Calculated properties

Pmmn Cu3Ge(001) on R3m KBrO3(11-20) by r2SCAN+rVV10 -> minimum atom–atom distance between film and substrate 2.14 Å, interface dipole Δ 0.965 eV